[GFN1-xTB (tight binding)] monoclinic AlB3N4 in Pm: unit cell volume = 64.38 Å³, number of atoms in the cell = 8, volume per atom = 8.048 Å³
[r2SCAN+rVV10] BeAl2O4 in Pnma: conventional cell volume (28 atoms) = 226.5 Å³, volume per atom = 8.090 Å³